Computed values

formula; symmetry; functional; mean interband ε2 from 800 to 2500 nm
tetragonal Cu1 Ge2 Ta1; P4/nmm; DFT (r2SCAN); 30
hexagonal Cr1 Ni6 Rh1; P-6m2; DFT (r2SCAN); 66
hexagonal Cu1 Sc1 Zn1; P-62m; DFT (r2SCAN); 33
orthorhombic Ge2 Ir1 Nd1; Immm; DFT (r2SCAN); 25
orthorhombic Al1 Au1 Ga1 Nb1; Pmmm; DFT (r2SCAN); 17
tetragonal Co2 Hf3 Rh1; P4/mmm; DFT (r2SCAN); 26
monoclinic Hf3 N2 Zr1; C2/m; DFT (r2SCAN); 18
tetragonal Ir4 Ni1 Ru4; I4/mmm; DFT (r2SCAN); 119